First-principles data

orthorhombic intermetallic BaIrGa$_4$ (Pmma, orthorhombic) by r²SCAN -> energy above the ground-state hull 36 meV per atom, cohesive energy (E$_{coh}$) 3.94 eV atom⁻¹, Fermi-level density of states 0.33 per eV per atom, unrenormalized Sommerfeld coefficient γ$_0$ 4.68 mJ/(mol K²), volumetric mass density 7.93 g/cm3, formation energy with SOC -0.517 eV atom⁻¹
tetragonal intermetallic Sc$_5$RhAu$_4$ (P4/mmm, tetragonal) by r²SCAN -> energy above the ground-state hull 17 meV per atom, cohesive energy (E$_{coh}$) 4.81 eV atom⁻¹, Fermi-level density of states 0.60 per eV per atom, unrenormalized Sommerfeld coefficient γ$_0$ 14.2 mJ/(mol K²), volumetric mass density 9.85 g/cm3, formation energy with SOC -0.912 eV atom⁻¹
Ni5PbSi (P4/mmm) by PBEsol+DMFT -> Sommerfeld coefficient 4.578 mJ/(mol K²)
rhombohedral ordered Sc$_{0.5}$Al$_{0.5}$N (R$\bar{3}$m, rhombohedral) by GGA-PBEsol -> entropy S at T = 298.15 K 26.26 J/(mol K)
tetragonal HgAg$_2$SiS$_4$ (I$\bar{4}$2m, tetragonal) by r²SCAN -> frequency of the lowest Γ-point optical mode (negative values denote imaginary frequencies) 21.84 cm-1, mean linear expansion coefficient α at 300 K 4.366 ppm/K, Grüneisen parameter at 300 K 0.496, isobaric heat capacity at 300 K 180.00 J/(mol K), entropy S at T = 298.15 K 298.88 J/(mol K)
Ti3AuH3 (Pm-3n) by r²SCAN -> energy above the ground-state hull 0.0 meV per atom, cohesive energy (E$_{coh}$) 4.01 eV atom⁻¹, Fermi-level density of states 0.34 per eV per atom, unrenormalized Sommerfeld coefficient γ$_0$ 5.67 mJ/(mol K²), volumetric mass density 7.80 g/cm3, formation energy with SOC -0.523 eV atom⁻¹
tetragonal Ti$_2$MnRh$_2$CuGa$_2$ (P$\bar{4}$m2, tetragonal) by r²SCAN -> energy above the ground-state hull 43 meV per atom, cohesive energy (E$_{coh}$) 4.72 eV atom⁻¹, Fermi-level density of states 0.31 per eV per atom, unrenormalized Sommerfeld coefficient γ$_0$ 5.84 mJ/(mol K²), volumetric mass density 8.63 g/cm3
cubic Ba$_2$AlTaO$_6$ (barium aluminum tantalate) (Fm$\bar{3}$m, cubic) by r²SCAN -> C$_V$,m at 50 K 29 J/(mol K), C$_V$,m at 100 K 81 J/(mol K), C$_V$,m at 200 K 159 J/(mol K), C$_V$,m at 298 K 197 J/(mol K), C$_V$,m at 600 K 234 J/(mol K), C$_V$,m at 1000 K 243 J/(mol K)
cubic Mn$_4$P$_6$N$_{12}$S (I$\bar{4}$3m, cubic) by r²SCAN -> C$_V$,m at 50 K 37 J/(mol K), C$_V$,m at 100 K 120 J/(mol K), C$_V$,m at 200 K 253 J/(mol K), C$_V$,m at 298 K 347 J/(mol K), C$_V$,m at 600 K 485 J/(mol K), C$_V$,m at 1000 K 538 J/(mol K)
tetragonal intermetallic ScRhCu$_2$ (I4/mmm, tetragonal) by r²SCAN -> energy above the ground-state hull 69 meV per atom, cohesive energy (E$_{coh}$) 4.78 eV atom⁻¹, Fermi-level density of states 0.27 per eV per atom, unrenormalized Sommerfeld coefficient γ$_0$ 2.52 mJ/(mol K²), volumetric mass density 8.20 g/cm3
hexagonal intermetallic NiZn$_5$ (P$\bar{6}$2m, hexagonal) by r²SCAN -> energy above the ground-state hull 58 meV per atom, cohesive energy (E$_{coh}$) 2.12 eV atom⁻¹, Fermi-level density of states 0.30 per eV per atom, unrenormalized Sommerfeld coefficient γ$_0$ 4.32 mJ/(mol K²), volumetric mass density 8.19 g/cm3
tetragonal vanadium telluride VTe$_4$ (P4/mcc, tetragonal) by r²SCAN+rVV10, quasi-harmonic to first order, at constant pressure, with the electrons' part, if any -> C$_P$ (r²SCAN, T = 300 K) 122.0 J/(mol K)
hexagonal intermetallic Ni$_2$Zn$_3$Sn$_2$ (P6$_3$/mmc, hexagonal) by r²SCAN -> energy above the ground-state hull 0.0 meV per atom, cohesive energy (E$_{coh}$) 3.08 eV atom⁻¹, Fermi-level density of states 0.28 per eV per atom, unrenormalized Sommerfeld coefficient γ$_0$ 4.55 mJ/(mol K²), volumetric mass density 8.17 g/cm3, formation energy with SOC -0.191 eV atom⁻¹
amorphous Ge–Se (43 at.% Ge and 57 at.% Se) by r²SCAN+rVV10 (remark: a learned potential made the glass) -> vibrational entropy at 300 K 4.83 k_B per atom, zero-point vibrational energy (ZPVE) 26.7 meV per atom
monoclinic vanadium ruthenium antimonide V$_5$Ru$_6$Sb (C2/m, monoclinic) by r²SCAN -> energy above the ground-state hull 42 meV per atom, cohesive energy (E$_{coh}$) 5.58 eV atom⁻¹, Fermi-level density of states 0.44 per eV per atom, unrenormalized Sommerfeld coefficient γ$_0$ 12.5 mJ/(mol K²), volumetric mass density 9.74 g/cm3, formation energy with SOC -0.273 eV atom⁻¹
monoclinic molybdenum chromium boride Mo$_2$Cr$_3$B$_2$ (C2/m, monoclinic) by r²SCAN -> energy above the ground-state hull 74 meV per atom, cohesive energy (E$_{coh}$) 5.10 eV atom⁻¹, Fermi-level density of states 0.49 per eV per atom, unrenormalized Sommerfeld coefficient γ$_0$ 8.05 mJ/(mol K²), volumetric mass density 7.99 g/cm3
Ru2Co3Rh (Pmm2) by PBEsol+DMFT -> Sommerfeld coefficient 48.180 mJ/(mol K²)
tetragonal intermetallic Ni$_2$AuZn$_3$ (P4/mmm, tetragonal) by r²SCAN -> energy above the ground-state hull 21 meV per atom, cohesive energy (E$_{coh}$) 3.08 eV atom⁻¹, Fermi-level density of states 0.36 per eV per atom, unrenormalized Sommerfeld coefficient γ$_0$ 5.04 mJ/(mol K²), volumetric mass density 10.89 g/cm3, formation energy with SOC -0.230 eV atom⁻¹
trigonal intermetallic Ag$_7$Au$_2$ (P$\bar{3}$1m, trigonal) by r²SCAN -> energy above the ground-state hull 14 meV per atom, cohesive energy (E$_{coh}$) 3.03 eV atom⁻¹, Fermi-level density of states 0.26 per eV per atom, unrenormalized Sommerfeld coefficient γ$_0$ 5.49 mJ/(mol K²), volumetric mass density 12.24 g/cm3, formation energy with SOC -0.038 eV atom⁻¹
trigonal Sr$_3$Ga$_3$Ge$_2$SbO$_{14}$ (P321, trigonal) by r²SCAN -> 50 K vibrational entropy 37 J/(mol K), 100 K vibrational entropy 133 J/(mol K), 200 K vibrational entropy 322 J/(mol K), 298 K vibrational entropy 478 J/(mol K), 600 K vibrational entropy 819 J/(mol K), 1000 K vibrational entropy 1097 J/(mol K)
monoclinic silver chromium rhodium sulfide Ag$_2$Cr$_2$RhS$_6$ (C2/m, monoclinic) by r²SCAN -> 50 K vibrational entropy 46 J/(mol K), 100 K vibrational entropy 112 J/(mol K), 200 K vibrational entropy 235 J/(mol K), 298 K vibrational entropy 328 J/(mol K), 600 K vibrational entropy 508 J/(mol K), 1000 K vibrational entropy 647 J/(mol K)
amorphous HfAlZrO$_x$ (Hf:Al:Zr = 59:36:5) by r²SCAN+rVV10 (remark: a learned potential made the glass) -> vibrational entropy at 300 K 2.14 k_B per atom, zero-point vibrational energy (ZPVE) 75.1 meV per atom
B11 TiAu (P4/nmm) by PET-OMAD-S (machine-learned potential) -> frequency of the lowest Γ-point optical mode (negative values denote imaginary frequencies) 106.4 cm-1, mean linear expansion coefficient α at 300 K 10.16 ppm/K, Grüneisen parameter at 300 K 1.919, isobaric heat capacity at 300 K 47.74 J/(mol K), entropy S at T = 298.15 K 69.58 J/(mol K)
PdAu2In (I-4m2) by PBEsol+DMFT -> Sommerfeld coefficient 3.428 mJ/(mol K²)
orthorhombic ordered BaSe$_{0.2}$S$_{0.8}$ (Immm, orthorhombic) by r²SCAN+rVV10 -> 50 K vibrational entropy 11.4 J/(mol K), 100 K vibrational entropy 32.0 J/(mol K), 200 K vibrational entropy 61.6 J/(mol K), 298 K vibrational entropy 80.6 J/(mol K), 600 K vibrational entropy 114.8 J/(mol K), 1000 K vibrational entropy 140.0 J/(mol K)
cubic intermetallic TiTaWAl (F$\bar{4}$3m, cubic) by GGA-PBEsol -> frequency of the lowest Γ-point optical mode (negative values denote imaginary frequencies) 149.0 cm-1, mean linear expansion coefficient α at 300 K 6.619 ppm/K, Grüneisen parameter at 300 K 1.580, isobaric heat capacity at 300 K 94.04 J/(mol K), entropy S at T = 298.15 K 122.80 J/(mol K)
amorphous WNiBP (atomic ratio W:Ni:B:P = 40:30:10:20) by r²SCAN (remark: a learned potential made the glass) -> vibrational entropy at 300 K 3.51 k_B per atom, zero-point vibrational energy (ZPVE) 42.8 meV per atom
ScAuO2 (R-3m) by PET-OMAD-S (machine-learned potential) -> entropy S at T = 298.15 K 99.44 J/(mol K)
cubic NbO (niobium monoxide) (Pm$\bar{3}$m, cubic), +1% uniaxial strain along [111], other dimensions held by PBEsol+DMFT -> Sommerfeld coefficient 2.618 mJ/(mol K²) [observed: unstrained NbO (ordered defect NaCl, Pm-3m): Sommerfeld coefficient = 2.48 mJ/(mol K²)]
triclinic FeAsO$_4$ (ferric arsenate) (P$\bar{1}$, triclinic) by r²SCAN+U -> 50 K vibrational entropy 8.4 J/(mol K), 100 K vibrational entropy 28.8 J/(mol K), 200 K vibrational entropy 73.2 J/(mol K), 298 K vibrational entropy 111.6 J/(mol K), 600 K vibrational entropy 197.4 J/(mol K), 1000 K vibrational entropy 268.8 J/(mol K) [observed: FeAsO4 (phase not stated): standard entropy = 161.54 J/(mol K) (298 K)]
orthorhombic intermetallic V$_3$Rh$_4$Pd (Pmma, orthorhombic) by r²SCAN -> energy above the ground-state hull 58 meV per atom, cohesive energy (E$_{coh}$) 5.34 eV atom⁻¹, Fermi-level density of states 0.63 per eV per atom, unrenormalized Sommerfeld coefficient γ$_0$ 11.92 mJ/(mol K²), volumetric mass density 10.22 g/cm3
cubic Mg$_3$SbN (Pm$\bar{3}$m, cubic) by r²SCAN -> 50 K vibrational entropy 7.5 J/(mol K), 100 K vibrational entropy 32.0 J/(mol K), 200 K vibrational entropy 83.5 J/(mol K), 298 K vibrational entropy 124.0 J/(mol K), 600 K vibrational entropy 204.5 J/(mol K), 1000 K vibrational entropy 266.5 J/(mol K)